First-principles data

When TiSeS in R3m is calculated with r2SCAN+rVV10, the main component V_zz of the EFG tensor at S is -0.48 ×10²¹ V/m², the asymmetry parameter of the electric field gradient at S is 0.00, the magnitude of e²qQ/h at the S site is 0.811 MHz and the frequency of the uppermost S NQR line is 0.406 MHz. When MoNi8Ir2 intermetallic in P-1 is calculated with r²SCAN, the main component V_zz of the EFG tensor at Mo is -6.12 ×10²¹ V/m², the asymmetry parameter of the electric field gradient at Mo is 0.32, the magnitude of e²qQ/h at the Mo site is 3.25 MHz and the frequency of the uppermost Mo NQR line is 0.958 MHz. We ran r²SCAN on Sc4NiRh2Ag intermetallic in R-3m and found that its main component V_zz of the EFG tensor at Ni is 1.13 ×10²¹ V/m², its asymmetry parameter of the electric field gradient at Ni is 0.00, its magnitude of e²qQ/h at the Ni site is 4.41 MHz, its frequency of the uppermost Ni NQR line is 2.20 MHz, its main component V_zz of the EFG tensor at Rh is -0.68 ×10²¹ V/m² and its asymmetry parameter of the electric field gradient at Rh is 0.00. When Hf6RuZn intermetallic in I4/mmm is calculated with r²SCAN, the main component V_zz of the EFG tensor at Ru is -1.86 ×10²¹ V/m², the asymmetry parameter of the electric field gradient at Ru is 0.00, the magnitude of e²qQ/h at the Ru site is 20.6 MHz, the frequency of the uppermost Ru NQR line is 6.19 MHz, the main component V_zz of the EFG tensor at Zn is -2.96 ×10²¹ V/m² and the asymmetry parameter of the electric field gradient at Zn is 0.00. We ran r2SCAN+rVV10 on C2HO2Br3 in C2/c and found that its main component V_zz of the EFG tensor at H is 2.53 ×10²¹ V/m², its asymmetry parameter of the electric field gradient at H is 0.14, its magnitude of e²qQ/h at the H site is 0.175 MHz and its frequency of the uppermost H NQR line is 0.137 MHz. When CsLaPo2 in R-3m is calculated with r2SCAN+rVV10, the main component V_zz of the EFG tensor at Cs is -6.97 ×10²¹ V/m², the asymmetry parameter of the electric field gradient at Cs is 0.00, the magnitude of e²qQ/h at the Cs site is 0.578 MHz, the frequency of the uppermost Cs NQR line is 0.124 MHz, the main component V_zz of the EFG tensor at La is 1.50 ×10²¹ V/m² and the asymmetry parameter of the electric field gradient at La is 0.00. When Hf4Zr5 intermetallic in I4/mmm is calculated with r²SCAN, the main component V_zz of the EFG tensor at Hf is -2.22 ×10²¹ V/m², the asymmetry parameter of the electric field gradient at Hf is 0.72, the magnitude of e²qQ/h at the Hf site is 181 MHz and the frequency of the uppermost Hf NQR line is 36.6 MHz. We ran r²SCAN on In3ZrS6 in P21/m and found that its main component V_zz of the EFG tensor at Zr is 5.43 ×10²¹ V/m², its asymmetry parameter of the electric field gradient at Zr is 0.27, its magnitude of e²qQ/h at the Zr site is 23.1 MHz and its frequency of the uppermost Zr NQR line is 6.84 MHz. When YbMo2Al4 in I4/mmm is calculated with r²SCAN, the main component V_zz of the EFG tensor at Mo is -10.7 ×10²¹ V/m², the asymmetry parameter of the electric field gradient at Mo is 0.00, the magnitude of e²qQ/h at the Mo site is 5.70 MHz, the frequency of the uppermost Mo NQR line is 1.71 MHz, the main component V_zz of the EFG tensor at Al is -3.08 ×10²¹ V/m² and the asymmetry parameter of the electric field gradient at Al is 0.35. When TcO(SO4) in C2/c is calculated with r²SCAN, the main component V_zz of the EFG tensor at S is -1.68 ×10²¹ V/m², the asymmetry parameter of the electric field gradient at S is 0.73, the magnitude of e²qQ/h at the S site is 2.82 MHz and the frequency of the uppermost S NQR line is 1.53 MHz. We ran r²SCAN on the cobalt iridium antimonide CoIrSb2 in P-3m1 and found that its main component V_zz of the EFG tensor at Co is -2.22 ×10²¹ V/m², its asymmetry parameter of the electric field gradient at Co is 0.18, its magnitude of e²qQ/h at the Co site is 22.6 MHz, its frequency of the uppermost Co NQR line is 4.82 MHz, its main component V_zz of the EFG tensor at Sb is 7.40 ×10²¹ V/m² and its asymmetry parameter of the electric field gradient at Sb is 0.03. We ran r²SCAN on Co5Ni6Rh intermetallic in Cmmm and found that its main component V_zz of the EFG tensor at Rh is -2.19 ×10²¹ V/m² and its asymmetry parameter of the electric field gradient at Rh is 0.32. When Co3Si7 in Im-3m is calculated with r²SCAN, the main component V_zz of the EFG tensor at Co is -0.009 ×10²¹ V/m², the asymmetry parameter of the electric field gradient at Co is 0.00, the magnitude of e²qQ/h at the Co site is 0.094 MHz and the frequency of the uppermost Co NQR line is 0.020 MHz. We ran r2SCAN+rVV10 on C10H4AgN2S8 in Pnnm and found that its main component V_zz of the EFG tensor at Ag is -34.8 ×10²¹ V/m², its asymmetry parameter of the electric field gradient at Ag is 0.22, its main component V_zz of the EFG tensor at N is -8.71 ×10²¹ V/m², its asymmetry parameter of the electric field gradient at N is 0.07, its magnitude of e²qQ/h at the N site is 4.31 MHz and its frequency of the uppermost N NQR line is 3.30 MHz. When CsCmMo2O8 in Pccm is calculated with r²SCAN, the main component V_zz of the EFG tensor at Cs is 6.28 ×10²¹ V/m², the asymmetry parameter of the electric field gradient at Cs is 0.56, the magnitude of e²qQ/h at the Cs site is 0.521 MHz, the frequency of the uppermost Cs NQR line is 0.108 MHz, the main component V_zz of the EFG tensor at Mo is -7.47 ×10²¹ V/m² and the asymmetry parameter of the electric field gradient at Mo is 0.32. When the silver platinum iridium oxide AgPtIrO6 in P-31c is calculated with r²SCAN, the main component V_zz of the EFG tensor at Ag is 3.18 ×10²¹ V/m², the main component V_zz of the EFG tensor at O is -10.2 ×10²¹ V/m², the asymmetry parameter of the electric field gradient at O is 0.27, the magnitude of e²qQ/h at the O site is 6.33 MHz and the frequency of the uppermost O NQR line is 1.87 MHz. When ZrAuInGa intermetallic in Pmmm is calculated with r²SCAN, the main component V_zz of the EFG tensor at Zr is -2.74 ×10²¹ V/m², the magnitude of e²qQ/h at the Zr site is 11.7 MHz, the frequency of the uppermost Zr NQR line is 3.49 MHz, the main component V_zz of the EFG tensor at In is 12.5 ×10²¹ V/m² and the asymmetry parameter of the electric field gradient at In is 0.28. We ran r²SCAN on Ca2Cu3Al9 intermetallic in C2/c and found that its main component V_zz of the EFG tensor at Ca is -0.22 ×10²¹ V/m², its asymmetry parameter of the electric field gradient at Ca is 0.60, its magnitude of e²qQ/h at the Ca site is 0.218 MHz and its frequency of the uppermost Ca NQR line is 0.045 MHz. When Sc3ZrFe8 in R3m is calculated with r²SCAN, the main component V_zz of the EFG tensor at Zr is -0.16 ×10²¹ V/m², the asymmetry parameter of the electric field gradient at Zr is 0.00, the magnitude of e²qQ/h at the Zr site is 0.694 MHz and the frequency of the uppermost Zr NQR line is 0.208 MHz. When Pd9AuBi2 intermetallic in P4/mmm is calculated with r²SCAN, the main component V_zz of the EFG tensor at Bi is -3.91 ×10²¹ V/m², the asymmetry parameter of the electric field gradient at Bi is 0.00, the magnitude of e²qQ/h at the Bi site is 39.9 MHz and the frequency of the uppermost Bi NQR line is 6.65 MHz. We ran r²SCAN on K2Pt(CN)4Br2 in P21/c and found that its main component V_zz of the EFG tensor at K is 1.09 ×10²¹ V/m², its asymmetry parameter of the electric field gradient at K is 0.18, its magnitude of e²qQ/h at the K site is 1.58 MHz, its frequency of the uppermost K NQR line is 0.797 MHz, its main component V_zz of the EFG tensor at Br is 69.0 ×10²¹ V/m² and its asymmetry parameter of the electric field gradient at Br is 0.06. When Rb2WCl2F4 in C2/m is calculated with r2SCAN+U, the main component V_zz of the EFG tensor at Cl is 12.5 ×10²¹ V/m², the asymmetry parameter of the electric field gradient at Cl is 0.04, the magnitude of e²qQ/h at the Cl site is 24.7 MHz, the frequency of the uppermost Cl NQR line is 12.3 MHz, the main component V_zz of the EFG tensor at F is 7.96 ×10²¹ V/m² and the asymmetry parameter of the electric field gradient at F is 0.66. We ran r²SCAN on MnFe intermetallic in P4/nmm and found that its main component V_zz of the EFG tensor at Mn is 0.02 ×10²¹ V/m², its main component V_zz of the EFG tensor at Fe is -0.45 ×10²¹ V/m² and its asymmetry parameter of the electric field gradient at Fe is 0.00. When the thallium lead lanthanum bromide TlPbLaBr6 in P-31c is calculated with r2SCAN+rVV10, the main component V_zz of the EFG tensor at Tl is 2.76 ×10²¹ V/m², the asymmetry parameter of the electric field gradient at Tl is 0.00, the main component V_zz of the EFG tensor at Pb is 2.07 ×10²¹ V/m², the asymmetry parameter of the electric field gradient at Pb is 0.00, the main component V_zz of the EFG tensor at La is 1.33 ×10²¹ V/m² and the asymmetry parameter of the electric field gradient at La is 0.00.